Crystal, Space group, System, Method, Average volume per atom [A^3/atom]
ordered Si0.5Ge0.5, #187, +2.4% biaxial strain in the (0001) plane, r2SCAN meta-GGA, 22.2
NaCaAs, Pnma, -, r²SCAN+rVV10, 24.1
rubidium cadmium fluoride (RbCdF3), #140, -, r2SCAN meta-GGA, 17.1
CsLiCl2, C2/c, -, DFT (PBEsol), 29.0